| Formula | Space group | Theory | Resistivity at 300 K [μΩ cm] |
|---|---|---|---|
| IrNiMg | P4322, no. 95 | DFT (r2SCAN) | 26.8 |
| InPtTi | P63/mmc, no. 194 | DFT (r2SCAN) | 29.8 |
| Rh5Sr2B4 | Fmmm, no. 69 | DFT (r2SCAN) | 45.0 |
| InAuPtPd | Pmmm, no. 47 | PBEsol + SOC | 12.0 |
| Al4RuMo2B2 | Pmmn, no. 59 | DFT (PBEsol) | 37.0 |
| HfTiB4 | P6/mmm | PBEsol + SOC | 6.0 |
| AuMn | P4/mmm, no. 123 | DFT (PBEsol) | 21.0 |
| BaCuSi | P-6m2 | DFT (PBEsol) | 36.5 |